DFT results

Within HSE06 with r²SCAN's spin-orbit shift, MgI2/PdS2 bilayer is found to have a calculated energy gap of the bottom layer of 2.21 eV and a calculated energy gap of the top layer of 4.25 eV.